Crystal, Space group, System, Method, Intragranular κ_lat along the a axis (grain size 100 nm) [W m⁻¹ K⁻¹], Lattice thermal conductivity κ_L of an individual 100 nm crystallite along the b axis [W m⁻¹ K⁻¹], κ_L along c in a single 100 nm grain [W m⁻¹ K⁻¹]
orthorhombic Ag₂FeSe₄Sn, Pmn2₁, at 300 K, r2SCAN+rVV10, 0.73, 0.44, 0.60
CdMn3Br8, R-3m, at 300 K, r2SCAN+U+rVV10, 2.0, 2.0, 0.47